Calculated properties

HSE06 gives CoRaPoO<sub>6</sub> in C2 a calculated minimum direct energy gap of 3.05 eV and a calculated energy gap including spin-orbit interaction of 3.03 eV. PBEsol gives Pt<sub>3</sub>K<sub>2</sub>Se<sub>4</sub> in Fmmm a wavenumber of the lowest-lying optical phonon at the Brillouin zone centre (negative if imaginary) of 48.80 cm^-1. HSE12 predicts that the OsK<sub>2</sub>Br<sub>6</sub> (001) surface in C2/m (slab thickness = 17.8 Å) has a calculated energy gap of 1.86 eV. rVV10+U gives Al<sub>8</sub>ZnNi<sub>6</sub> in R-3 (remark: doubtful) a D(E) averaged from about 0.4 eV below to about 0.4 eV above E<sub>F</sub> of 0.325 states/eV per atom. r2SCAN gives the B2 InY (111) surface in Pm-3m (outermost layer In, subsurface Y) a work function φ of 4.26 eV. r2SCAN+D4 predicts that HoSbTe3 in R3m has a calculated density of 6.66 g/cc and an energy above the lowest-energy combination of other phases of 28 meV/atom. r2SCAN predicts that In<sub>4</sub>Pd<sub>5</sub>Sr<sub>2</sub> in Fmmm has an imaginary part of the interband dielectric function at 0.5 eV of 68, an imaginary part of the interband dielectric function at 0.75 eV of 73, an imaginary part of the interband dielectric function at 1 eV of 37, an imaginary part of the interband dielectric function at 1.25 eV of 22, an imaginary part of the interband dielectric function at 1.5 eV of 15 and an imaginary part of the interband dielectric function at 2 eV of 11. r2SCAN predicts that the inner-shell 3d electrons of La atoms in orthorhombic GaLaO<sub>3</sub> in Pnma (reference: fcc lanthanum, in space group 225) has an initial-state core-level shift of -3.19 eV.